[PBEsol] CrCS (space group Pmn2₁, no. 31) (remark: doubtful: the cell's symmetry or starting geometry may have kept it from a lower structure): theoretical energy band gap = 0.00 eV